Calculated properties

r²SCAN+rVV10 run on C18H12N2O4 [C2/c] finished: N 2p orbital occupancy per atom = 1.8, centroid of the occupied N 2p PDOS (E_VBM = 0) = -7.87 eV
r²SCAN+U run on Bi2ZnVO6 [Cm] finished: electric field gradient Vzz at Bi = -38.6 ×10²¹ V/m², asymmetry parameter η of the Bi EFG tensor = 0.80, unsigned quadrupole coupling constant (QCC) of Bi = 394 MHz, highest pure quadrupole resonance frequency of bismuth = 62.1 MHz, electric field gradient Vzz at Zn = -5.04 ×10²¹ V/m², asymmetry parameter η of the Zn EFG tensor = 0.17